First-principles data

PdNiGe (palladium nickel germanide) [Pmn2_1]; PET-OMat-S (machine-learned potential); cell volume V (Z = 4) 166.0 Å³
Fe-Pt-Pd compound Fe5Pt4Pd [Pmmm]; EAM (force field); cell volume 129.1 Å³; number of atoms in the cell 10
K2PdS2 (potassium palladium sulfide) [Cmc2_1]; revPBE0; cell volume 517.3 Å³; number of formula units Z 4; volume per atom 25.86 Å³
BaCaTi2O6 (barium calcium titanium oxide) [Fm-3m]; MACE-MPA-0+D3(BJ) (machine-learned potential); cell volume V 489.3 Å³; number of formula units Z 4
ordered Sn0.25Ge0.75O2 [Cmmm]; rigid-ion Morse (force field); conventional cell volume 240.2 Å³; number of atoms in the cell 24
Mg-Lu-Ni compound MgLu2Ni9 [R3m]; GGA-PBEsol; unit cell volume (hexagonal axes, Z = 3) 469.0 Å³
Mg3HgTeSe3 [R3m]; r²SCAN; unit cell volume (hexagonal axes) 688.1 Å³; number of formula units Z 3; volume per atom 28.67 Å³
InGaBAs3 [P3m1]; GGA-PBEsol; unit-cell volume (6 atoms) 127.9 Å³
BiCuSI2 [P3m1]; r2SCAN+rVV10; conventional cell volume 151.8 Å³; number of formula units Z 1; volume per atom 30.36 Å³
RuCuAl4 [R-3m]; PET-MAD-S 1.6 (machine-learned potential); volume of the unit cell (hexagonal axes) 294.5 Å³; number of formula units Z 3; volume per atom 16.36 Å³
RbHS [P2_1/m]; GGA-PBEsol; unit cell volume 153.0 Å³; number of atoms in the cell 6; volume per atom 25.50 Å³
Ag2TlGaO4 (silver thallium gallium oxide) [P-3m1]; r²SCAN; conventional cell volume (8 atoms) 111.5 Å³
NaBaAgSnTe2S2 [C2]; PET-OMAD-S (machine-learned potential); volume of the unit cell 456.6 Å³; number of formula units Z 2
Ni-Pt compound NiPt [Pm-3m]; EAM (force field); cell volume (2 atoms) 24.63 Å³
CdS (cadmium sulfide) [R3m]; HSE; unit cell volume (hexagonal axes, 30 atoms) 766.4 Å³; volume per atom 25.55 Å³
Ti3PtAl2C (titanium platinum aluminum carbide) [Fd-3m]; r²SCAN; volume of the unit cell (112 atoms) 1564 Å³
In2PAs [P-4m2]; revTPSS; volume of the conventional unit cell 108.8 Å³; number of formula units Z 1; volume per atom 27.21 Å³
Sr6AlGa3As8 [P1]; HSE; unit cell volume 487.7 Å³; number of formula units Z 1
Fe2Pt3Pd3 [P-4m2]; EAM (force field); unit cell volume 110.8 Å³; number of atoms in the cell 8
InGaTe5 [I-4]; GGA-PBEsol; unit cell volume (14 atoms) 443.6 Å³
Lu2Mn2O3Se2 [I4/mmm]; GGA-PBEsol (remark: not the ground state); cell volume (18 atoms) 268.6 Å³
RbBaI3 (rubidium barium iodide) [R-3]; r2SCAN+rVV10; volume of the conventional unit cell (hexagonal axes) 1608 Å³; number of formula units Z 6
NaNi2TeO6 [P1]; r2SCAN+rVV10; cell volume (10 atoms) 105.2 Å³
BaCu2P4 (barium copper phosphide) [I4/mmm]; GGA-PBEsol; conventional cell volume 258.6 Å³; number of formula units Z 2; volume per atom 18.47 Å³
Sn5GeS2Se2Te2 [Cm]; MACE-MPA-0 (machine-learned potential); cell volume 677.3 Å³; number of atoms in the cell 24
pyrite-type RhSe2 [Pa-3]; GGA-PBE; volume of the conventional unit cell 226.6 Å³; number of formula units Z 4; volume per atom 18.88 Å³
Cu-Co-In compound Cu2Co3In3 [P-62m]; PET-OMat-S (machine-learned potential); volume of the conventional unit cell (Z = 1) 127.5 Å³
MgGa14TcN16 (magnesium gallium technetium nitride) [Cm]; r²SCAN; conventional cell volume (64 atoms) 739.8 Å³
Sr-Cu-Al compound Sr3Cu4Al2 [C2/m]; GGA-PBEsol; cell volume V 396.5 Å³; number of formula units Z 2
CsLiAl4Sb2Te4 [I-4m2]; r2SCAN+rVV10; volume of the conventional unit cell 760.8 Å³; number of formula units Z 2
B2 PdCu [Pm-3m]; PET-OMAD-S (machine-learned potential); unit cell volume (Z = 1) 25.97 Å³; volume per atom 12.99 Å³
AuF2 [C2/m]; HSE; unit-cell volume 228.7 Å³; number of formula units Z 4; volume per atom 19.06 Å³